First-principles data

| compound | symmetry | system | functional | remark | result | measured |
|---|---|---|---|---|---|---|
| MgZrSb | #129 | - | r2SCAN | - | real part of the dielectric function at 633 nm 17; imaginary part of the dielectric constant at a wavelength of 633 nm 13 | - |
| Cr(PO$_{4}$)F | #15 | - | r²SCAN+U | - | elastic constant C$_{11}$ 106 GPa; elastic constant C$_{12}$ 87.0 GPa; elastic constant C$_{13}$ 42.4 GPa; elastic constant C$_{22}$ 152 GPa; elastic constant C$_{23}$ 40.7 GPa; elastic constant C$_{33}$ 168 GPa | - |
| SrPt$_{3}$Al$_{2}$ | #191 | neutral vacant platinum site, Pt-rich | r2SCAN | - | ΔE$_{f}$ without atomic relaxation 2.72 eV; total magnetic moment change ΔM 0.0 Bohr magnetons | - |
| WGe$_{4}$C$_{5}$ | #160 | - | r2SCAN | - | mass per unit volume 7.296 g cm⁻³; average nearest-neighbour interatomic distance 1.982 Å; unit cell dimension a 3.212 Å; unit-cell parameter c 40.85 Å; ⟨d$_{NN}$⟩ (Ge site, 4-fold coordination) 1.978 Å | - |
| K$_{4}$InI$_{3}$Br$_{2}$ | #12 | - | PBEsol | - | average volume per atom 39 Å³/atom | - |
| TbRhZn | #62 | - | r2SCAN | - | L* (CIELAB colour) 79; a* 0.00; CIELAB yellow-blue coordinate b* 1; C* 1 | - |
| CdSnP$_{2}$ chalcopyrite | - | +3% shear strain between [110] and [001] | PBEsol | - | theoretical E$_{g}$ (direct) 0.284 eV | unstrained CdSnP2 (chalcopyrite, I-42d): band gap 1.15 eV |
| Ca$_{2}$Sn | #194 | - | r2SCAN | - | L* (CIELAB colour) 80; a* -5; CIELAB yellow-blue coordinate b* 5; C* 7 | - |
| Sc2S3 | C2/m | F on S's site, site 4i at 0.26 0 0.76, in the growth that favours it most | r²SCAN with HSE06 band edges | - | formation energy (E$_{F}$ = E$_{g}$/2) 0.05 eV | - |
| ZrCuGeAs(111) surface | #129 | - | r2SCAN | - | E$_{vac}$ − E$_{F}$ 4.3 eV | - |
| Ag$_{2}$In$_{2}$TeS$_{3}$ | #5 | - | r²SCAN+rVV10 and r²SCAN | - | Fröhlich polaron constant α of conduction electrons 0.297; E$_{b}$ (electron polaron) 8.6 meV; conduction-band polaron mass 0.12 mₑ; Fröhlich coupling constant α for holes 0.607; hole polaron binding energy 18 meV; effective LO phonon energy ħω_LO 29 meV | - |
| In4Se3S | - | Cl substituting for Se (site 3 of 3) in a sheet, 1 in 12 | r²SCAN+D3(BJ) | doubtful | substitution energy E$_{sub}$ 0.5 eV | - |
| PtSCl$_{2}$ | #2 | -2.4% biaxial strain in the (100) plane | LDA | - | theoretical bandgap 1.7 eV | - |
| Y$_{2}$FePdC | #123 | - | r²SCAN + SOC | - | m$_{L}$(Pd) with spins along the c direction 0.009 Bohr magnetons; m$_{orb}$(Pd) for M ∥ a 0.007 Bohr magnetons | - |
| CaBi$_{4}$S$_{7}$ | #8 | - | HSE06 + SOC | - | intrinsic Seebeck coefficient along the direction of highest electrical conductivity at 600 K -583 μV/K; intrinsic Seebeck coefficient along the direction of highest electrical conductivity at 900 K -452 μV/K; Seebeck coefficient α without doping (second most conductive axis, T = 600 K) -330 μV/K; Seebeck coefficient α without doping (second most conductive axis, T = 900 K) -275 μV/K; Seebeck coeff. (intrinsic, 3rd most conductive direction, 600 K) 657 μV/K; Seebeck coeff. (intrinsic, 3rd most conductive direction, 900 K) 464 μV/K | - |
| SnGe | #53 | - | r2SCAN | without LO-TO splitting | highest optical phonon frequency at Γ 265 cm^-1 | - |
| RbZn4As3 | P4/mmm | - | r2SCAN | - | ratio of bulk to shear moduli (K/G) 1.77; longitudinal elastic wave velocity (v$_{l}$) 3.55 km/s; S-wave velocity V$_{S}$ 2.02 km/s; mean sound speed 2.24 km/s; Debye temperature θ$_{D}$ 237 K; minimum lattice contribution to the thermal conductivity 0.53 W/(m K) | - |
| Ca$_{4}$Al$_{6}$O$_{13}$ | #217 | fluorine dopant on an oxygen site, site 2a at 0 0 0, in the growth that favours it most | r²SCAN with HSE06 band edges | further charges may be stable | charge-state +1 formation energy (E$_{F}$ at the VB maximum) -3.85 eV; charge-state -1 formation energy (E$_{F}$ at the VB maximum) 6.37 eV | - |
| BiCu(CO$_{3}$)$_{2}$ | #60 | - | r²SCAN+rVV10 | - | mass per unit volume 5.67 g cm⁻³; formation energy with respect to competing phases 50 meV per atom; E$_{coh}$ per atom 5.19 eV/atom | - |
| UNbB$_{4}$ | #191 | - | r2SCAN | - | occupation n_2p per B atom 2.3; E$_{F}$-referenced center of mass of the occupied B 2p partial DOS -4.89 eV | - |
| ErSb/diamond (001) interface | - | - | r2SCAN | - | interface energy per unit area 4.68 J/m^2 | - |
| Cr$_{2}$Pd$_{3}$Pt$_{3}$ | #69 | spins alternating (010) planes | PBEsol | - | magnetic moment per atom 0.0 Bohr magnetons per atom | - |
| LaRuRh$_{2}$B | #123 | - | r2SCAN | - | electronic density of states at the Fermi level N(E$_{F}$) 0.68 per eV per atom | - |
| AlB$_{2}$P$_{3}$ | #156 | at 4 GPa | r2SCAN | - | lowest optical phonon frequency at Γ (imaginary shown as negative) 118.7 cm^-1 | - |